Computed values

formula; space group; functional; remark; result
zirconium titanium oxide ZrTi2O; Imma; DFT-HSE06; doubtful: the cells may differ in a second way, such as a distortion that only some of them made, so their differences needn't come from the stated change; "unit cell volume 235.9 Å³; number of atoms in the cell 16"
intermetallic Ag2Au6Al; Immm; r2SCAN+SOC; -; "unit cell volume 306.0 Å³; number of formula units Z 2"
cadmium titanium oxide Cd2Ti3O8; R-3m; MACE-MPA-0 (machine-learned potential); -; "unit cell volume (hexagonal axes, 39 atoms) 517.7 Å³; volume per atom 13.27 Å³"
Hf2ZrMoC4; C2/m; SevenNet-0 (machine-learned potential); -; "unit cell volume 193.8 Å³; number of atoms in the cell 16; volume per atom 12.11 Å³"
potassium sodium plutonium bromide KNaPuBr6; P-31c; r2SCAN+rVV10; -; "unit cell volume 634.5 Å³; number of formula units Z 2"
sodium lithium titanium oxide NaLiTi2O4; P1; r2SCAN+U; -; unit cell volume (8 atoms) 82.64 Å³
GePb3Si4Y6; P1; PET-OMAD-S (machine-learned potential); -; "unit cell volume 323.9 Å³; number of atoms in the cell 14; volume per atom 23.14 Å³"
gadolinium cobalt germanide GdCoGe3; I4mm; DFT-HSE06; -; "unit cell volume (Z = 2) 174.7 Å³; volume per atom 17.47 Å³"
titanium molybdenum sulfide TiMo2S8; P-3m1; rev-vdW-DF2; -; "unit cell volume 256.1 Å³; number of formula units Z 1"
Zr4BN3; Pm-3m; r2SCAN+SOC; -; "unit cell volume 100.9 Å³; number of atoms in the cell 8; volume per atom 12.61 Å³"
hafnium carbide Hf3C2; P6_3/mmc; PET-OMAD-S (machine-learned potential); -; unit cell volume (Z = 2) 150.0 Å³
titanium zirconium nitride TiZrN2; P-6m2; DFT-r2SCAN; -; "unit cell volume 43.14 Å³; number of formula units Z 1"
calcium palladium nitride Ca2PdN2; Cmc2_1; HSEsol; -; "unit cell volume 276.0 Å³; number of atoms in the cell 20"
intermetallic MgTaAu2; P4/mmm; SevenNet-l3i5 (machine-learned potential); -; unit cell volume (4 atoms) 71.25 Å³
zirconium titanium indium nitride ZrTiInN; P-3m1; DFT-r2SCAN; -; "unit cell volume 127.6 Å³; number of formula units Z 2"
Fe2CoNiB2; Fmm2; DFT (LDA); -; unit cell volume (24 atoms) 197.5 Å³
MoN; P63/mmc; PET-OMat-S (machine-learned potential); -; "unit cell volume 80.72 Å³; number of atoms in the cell 8; volume per atom 10.09 Å³"
SrCa2PSb; P4mm; SevenNet-l3i5 (machine-learned potential); doubtful: it relaxed to a cell whose proportions differ from the given one's by over 8%; "unit cell volume 182.7 Å³; number of formula units Z 1"
Ru3SeTe5; Cm; PET-OMat-S (machine-learned potential); -; unit cell volume (Z = 2) 420.8 Å³
beta-Fe2O5P; I4_1/amd; DFT-r2SCAN; -; "unit cell volume 356.2 Å³; number of formula units Z 4"
zirconium aluminum carbide Zr2Al2C3; C2/m; OFR2; -; unit cell volume (14 atoms) 180.7 Å³
Sc2InGa2N5; R3m; DFT-PBEsol; -; "unit cell volume (hexagonal axes) 322.7 Å³; number of formula units Z 3"
silver zinc tin sulfide Ag2ZnSnS3; C2/c; r2SCAN+rVV10; -; "unit cell volume 1237 Å³; number of formula units Z 8"
Ag3HfF7; R3m; revTPSS; -; "unit cell volume (hexagonal axes) 463.2 Å³; number of atoms in the cell 33"